DFT results

1. tetragonal KCoO$_2$ in P4/nmm: r2SCAN+U lattice vibrational entropy at 50 K 6.4 J/(mol K), lattice vibrational entropy at 100 K 24.8 J/(mol K), lattice vibrational entropy at 200 K 63.2 J/(mol K), lattice vibrational entropy at 298 K 93.6 J/(mol K), lattice vibrational entropy at 600 K 156.0 J/(mol K), lattice vibrational entropy at 1000 K 205.2 J/(mol K)
2. TaMn$_2$ Laves phase: r²SCAN lattice vibrational entropy at 50 K 6.0 J/(mol K), lattice vibrational entropy at 100 K 25.8 J/(mol K), lattice vibrational entropy at 200 K 63.3 J/(mol K), lattice vibrational entropy at 298 K 90.0 J/(mol K), lattice vibrational entropy at 600 K 140.1 J/(mol K), lattice vibrational entropy at 1000 K 177.9 J/(mol K)
3. TiSn2O4 in P42/mbc: r²SCAN lattice vibrational entropy at 50 K 19.6 J/(mol K), lattice vibrational entropy at 100 K 52.5 J/(mol K), lattice vibrational entropy at 200 K 116.2 J/(mol K), lattice vibrational entropy at 298 K 167.3 J/(mol K), lattice vibrational entropy at 600 K 275.8 J/(mol K), lattice vibrational entropy at 1000 K 361.9 J/(mol K)
4. orthorhombic CsCoScSe$_3$ in Cmcm: r2SCAN+rVV10 lattice vibrational entropy at 50 K 36.0 J/(mol K), lattice vibrational entropy at 100 K 93.0 J/(mol K), lattice vibrational entropy at 200 K 177.6 J/(mol K), lattice vibrational entropy at 298 K 233.4 J/(mol K), lattice vibrational entropy at 600 K 335.4 J/(mol K), lattice vibrational entropy at 1000 K 411.6 J/(mol K)
5. cubic Co$_5$PtS$_8$ in F$\bar{4}$3m: r²SCAN lattice vibrational entropy at 50 K 20 J/(mol K), lattice vibrational entropy at 100 K 78 J/(mol K), lattice vibrational entropy at 200 K 218 J/(mol K), lattice vibrational entropy at 298 K 332 J/(mol K), lattice vibrational entropy at 600 K 559 J/(mol K), lattice vibrational entropy at 1000 K 732 J/(mol K)
6. hexagonal CaO (calcium oxide) in P6$_3$/mmc: r²SCAN lattice vibrational entropy at 50 K 1.0 J/(mol K), lattice vibrational entropy at 100 K 6.8 J/(mol K), lattice vibrational entropy at 200 K 24.4 J/(mol K), lattice vibrational entropy at 298 K 39.8 J/(mol K), lattice vibrational entropy at 600 K 71.4 J/(mol K), lattice vibrational entropy at 1000 K 96.2 J/(mol K); vs experimental value: CaO (Fm-3m): standard entropy 39.75 J/(mol K)
7. triclinic LiVCl$_4$ in P$\bar{1}$: r2SCAN+U+rVV10 lattice vibrational entropy at 50 K 14.4 J/(mol K), lattice vibrational entropy at 100 K 51.0 J/(mol K), lattice vibrational entropy at 200 K 121.2 J/(mol K), lattice vibrational entropy at 298 K 172.8 J/(mol K), lattice vibrational entropy at 600 K 272.4 J/(mol K), lattice vibrational entropy at 1000 K 347.4 J/(mol K)
8. orthorhombic CaFe$_4$O$_6$ in Cmcm: r2SCAN+U lattice vibrational entropy at 50 K 9 J/(mol K), lattice vibrational entropy at 100 K 44 J/(mol K), lattice vibrational entropy at 200 K 138 J/(mol K), lattice vibrational entropy at 298 K 218 J/(mol K), lattice vibrational entropy at 600 K 389 J/(mol K), lattice vibrational entropy at 1000 K 525 J/(mol K)
9. monoclinic As$_2$Se$_3$ (arsenic triselenide) in C2/m: r2SCAN+rVV10 lattice vibrational entropy at 50 K 30.0 J/(mol K), lattice vibrational entropy at 100 K 79.5 J/(mol K), lattice vibrational entropy at 200 K 151.5 J/(mol K), lattice vibrational entropy at 298 K 198.5 J/(mol K), lattice vibrational entropy at 600 K 283.5 J/(mol K), lattice vibrational entropy at 1000 K 347.0 J/(mol K); vs experimental value: As2Se3 (P21/c): standard entropy 46.5 cal/(mol K) (298.15 K, crystalline, adiabatic calorimetry)
10. monoclinic CaH$_2$P$_2$O$_7$ (calcium acid pyrophosphate) in C2/c: r²SCAN lattice vibrational entropy at 50 K 14 J/(mol K), lattice vibrational entropy at 100 K 49 J/(mol K), lattice vibrational entropy at 200 K 119 J/(mol K), lattice vibrational entropy at 298 K 178 J/(mol K), lattice vibrational entropy at 600 K 319 J/(mol K), lattice vibrational entropy at 1000 K 449 J/(mol K)
11. tetragonal Cu$_2$MnSnTe$_4$ in I$\bar{4}$2m: r2SCAN+rVV10 lattice vibrational entropy at 50 K 60.8 J/(mol K), lattice vibrational entropy at 100 K 144.8 J/(mol K), lattice vibrational entropy at 200 K 263.2 J/(mol K), lattice vibrational entropy at 298 K 338.4 J/(mol K), lattice vibrational entropy at 600 K 475.2 J/(mol K), lattice vibrational entropy at 1000 K 576.8 J/(mol K)
12. alpha-cadmium diphosphide (CdP2): r²SCAN lattice vibrational entropy at 50 K 11.7 J/(mol K), lattice vibrational entropy at 100 K 30.9 J/(mol K), lattice vibrational entropy at 200 K 63.9 J/(mol K), lattice vibrational entropy at 298 K 88.5 J/(mol K), lattice vibrational entropy at 600 K 137.1 J/(mol K), lattice vibrational entropy at 1000 K 174.6 J/(mol K)
13. tetragonal BaSr$_2$GaO$_4$F in I4/mcm: r²SCAN lattice vibrational entropy at 50 K 17.1 J/(mol K), lattice vibrational entropy at 100 K 67.5 J/(mol K), lattice vibrational entropy at 200 K 162.9 J/(mol K), lattice vibrational entropy at 298 K 234.0 J/(mol K), lattice vibrational entropy at 600 K 378.0 J/(mol K), lattice vibrational entropy at 1000 K 489.6 J/(mol K)
14. rhombohedral SrTi(BO$_3$)$_2$ in R$\bar{3}$: r²SCAN lattice vibrational entropy at 50 K 10 J/(mol K), lattice vibrational entropy at 100 K 40 J/(mol K), lattice vibrational entropy at 200 K 104 J/(mol K), lattice vibrational entropy at 298 K 161 J/(mol K), lattice vibrational entropy at 600 K 292 J/(mol K), lattice vibrational entropy at 1000 K 406 J/(mol K)
15. orthorhombic BaMg$_2$S$_3$ in Immm: r²SCAN lattice vibrational entropy at 50 K 18.0 J/(mol K), lattice vibrational entropy at 100 K 57.6 J/(mol K), lattice vibrational entropy at 200 K 129.6 J/(mol K), lattice vibrational entropy at 298 K 181.8 J/(mol K), lattice vibrational entropy at 600 K 281.4 J/(mol K), lattice vibrational entropy at 1000 K 357.0 J/(mol K)
16. YCuS2 in P3m1: r²SCAN lattice vibrational entropy at 50 K 12.4 J/(mol K), lattice vibrational entropy at 100 K 40.8 J/(mol K), lattice vibrational entropy at 200 K 90.8 J/(mol K), lattice vibrational entropy at 298 K 126.0 J/(mol K), lattice vibrational entropy at 600 K 192.8 J/(mol K), lattice vibrational entropy at 1000 K 242.8 J/(mol K)
17. monoclinic LaSnF$_7$ in P2$_1$/c: r²SCAN lattice vibrational entropy at 50 K 24.3 J/(mol K), lattice vibrational entropy at 100 K 78.3 J/(mol K), lattice vibrational entropy at 200 K 173.7 J/(mol K), lattice vibrational entropy at 298 K 245.7 J/(mol K), lattice vibrational entropy at 600 K 389.7 J/(mol K), lattice vibrational entropy at 1000 K 501.3 J/(mol K)
18. Cs2KBP2 in C2/m: r2SCAN+rVV10 lattice vibrational entropy at 50 K 57.6 J/(mol K), lattice vibrational entropy at 100 K 118.8 J/(mol K), lattice vibrational entropy at 200 K 198.0 J/(mol K), lattice vibrational entropy at 298 K 249.6 J/(mol K), lattice vibrational entropy at 600 K 346.8 J/(mol K), lattice vibrational entropy at 1000 K 421.2 J/(mol K)
19. orthorhombic Sr$_2$ZnZrS$_5$ in Cmc2$_1$: r²SCAN lattice vibrational entropy at 50 K 31.5 J/(mol K), lattice vibrational entropy at 100 K 97.2 J/(mol K), lattice vibrational entropy at 200 K 210.6 J/(mol K), lattice vibrational entropy at 298 K 290.7 J/(mol K), lattice vibrational entropy at 600 K 441.0 J/(mol K), lattice vibrational entropy at 1000 K 554.4 J/(mol K)
20. CsZn4P3 in P4/mmm: r²SCAN lattice vibrational entropy at 50 K 44.8 J/(mol K), lattice vibrational entropy at 100 K 115.2 J/(mol K), lattice vibrational entropy at 200 K 222.4 J/(mol K), lattice vibrational entropy at 298 K 294.4 J/(mol K), lattice vibrational entropy at 600 K 428.8 J/(mol K), lattice vibrational entropy at 1000 K 529.6 J/(mol K)
21. BaPtO3 in P63mc: r²SCAN lattice vibrational entropy at 50 K 15.5 J/(mol K), lattice vibrational entropy at 100 K 41.5 J/(mol K), lattice vibrational entropy at 200 K 85.5 J/(mol K), lattice vibrational entropy at 298 K 121.5 J/(mol K), lattice vibrational entropy at 600 K 198.0 J/(mol K), lattice vibrational entropy at 1000 K 259.0 J/(mol K)
22. trigonal BiTeI (bismuth telluroiodide) in P3m1: r2SCAN+rVV10 lattice vibrational entropy at 50 K 36.9 J/(mol K), lattice vibrational entropy at 100 K 77.4 J/(mol K), lattice vibrational entropy at 200 K 126.0 J/(mol K), lattice vibrational entropy at 298 K 155.1 J/(mol K), lattice vibrational entropy at 600 K 207.0 J/(mol K), lattice vibrational entropy at 1000 K 245.1 J/(mol K)
23. trigonal BiTiSbO$_6$ in P312: r²SCAN lattice vibrational entropy at 50 K 18.0 J/(mol K), lattice vibrational entropy at 100 K 54.0 J/(mol K), lattice vibrational entropy at 200 K 124.2 J/(mol K), lattice vibrational entropy at 298 K 186.3 J/(mol K), lattice vibrational entropy at 600 K 321.3 J/(mol K), lattice vibrational entropy at 1000 K 430.2 J/(mol K)
24. orthorhombic NiGaAlO$_4$ in Imma: r2SCAN+U lattice vibrational entropy at 50 K 2.1 J/(mol K), lattice vibrational entropy at 100 K 15.4 J/(mol K), lattice vibrational entropy at 200 K 57.4 J/(mol K), lattice vibrational entropy at 298 K 100.1 J/(mol K), lattice vibrational entropy at 600 K 200.9 J/(mol K), lattice vibrational entropy at 1000 K 284.2 J/(mol K)
25. monoclinic CsZnH$_3$ in P2$_1$/c: r²SCAN lattice vibrational entropy at 50 K 30.0 J/(mol K), lattice vibrational entropy at 100 K 59.0 J/(mol K), lattice vibrational entropy at 200 K 96.5 J/(mol K), lattice vibrational entropy at 298 K 124.0 J/(mol K), lattice vibrational entropy at 600 K 185.0 J/(mol K), lattice vibrational entropy at 1000 K 240.0 J/(mol K)
26. triclinic CuMn$_2$(PO$_4$)$_2$ in P$\bar{1}$: r2SCAN+U lattice vibrational entropy at 50 K 14 J/(mol K), lattice vibrational entropy at 100 K 57 J/(mol K), lattice vibrational entropy at 200 K 150 J/(mol K), lattice vibrational entropy at 298 K 229 J/(mol K), lattice vibrational entropy at 600 K 407 J/(mol K), lattice vibrational entropy at 1000 K 559 J/(mol K)
27. Ag2Cu2TeO6 in C2/m: r²SCAN lattice vibrational entropy at 50 K 37 J/(mol K), lattice vibrational entropy at 100 K 92 J/(mol K), lattice vibrational entropy at 200 K 189 J/(mol K), lattice vibrational entropy at 298 K 268 J/(mol K), lattice vibrational entropy at 600 K 437 J/(mol K), lattice vibrational entropy at 1000 K 571 J/(mol K)
28. trigonal Mg$_2$Ga$_2$Te$_2$S$_3$ in P$\bar{3}$m1: r2SCAN+rVV10 lattice vibrational entropy at 50 K 35.1 J/(mol K), lattice vibrational entropy at 100 K 101.7 J/(mol K), lattice vibrational entropy at 200 K 215.1 J/(mol K), lattice vibrational entropy at 298 K 295.2 J/(mol K), lattice vibrational entropy at 600 K 445.5 J/(mol K), lattice vibrational entropy at 1000 K 558.9 J/(mol K)
29. monoclinic Sr$_2$SnIrO$_6$ in P2$_1$/c: r²SCAN lattice vibrational entropy at 50 K 15 J/(mol K), lattice vibrational entropy at 100 K 60 J/(mol K), lattice vibrational entropy at 200 K 152 J/(mol K), lattice vibrational entropy at 298 K 227 J/(mol K), lattice vibrational entropy at 600 K 382 J/(mol K), lattice vibrational entropy at 1000 K 504 J/(mol K)
30. triclinic CsSnS$_3$ in P$\bar{1}$: r2SCAN+rVV10 lattice vibrational entropy at 50 K 34.5 J/(mol K), lattice vibrational entropy at 100 K 78.0 J/(mol K), lattice vibrational entropy at 200 K 142.0 J/(mol K), lattice vibrational entropy at 298 K 186.0 J/(mol K), lattice vibrational entropy at 600 K 269.5 J/(mol K), lattice vibrational entropy at 1000 K 332.5 J/(mol K)
31. CaIrF6 in R-3: r²SCAN lattice vibrational entropy at 50 K 30.4 J/(mol K), lattice vibrational entropy at 100 K 75.2 J/(mol K), lattice vibrational entropy at 200 K 157.6 J/(mol K), lattice vibrational entropy at 298 K 220.8 J/(mol K), lattice vibrational entropy at 600 K 348.0 J/(mol K), lattice vibrational entropy at 1000 K 446.4 J/(mol K)
32. monoclinic KNdGeS$_4$ in P2$_1$: r2SCAN+rVV10 lattice vibrational entropy at 50 K 29.4 J/(mol K), lattice vibrational entropy at 100 K 82.6 J/(mol K), lattice vibrational entropy at 200 K 169.4 J/(mol K), lattice vibrational entropy at 298 K 230.3 J/(mol K), lattice vibrational entropy at 600 K 345.8 J/(mol K), lattice vibrational entropy at 1000 K 434.0 J/(mol K)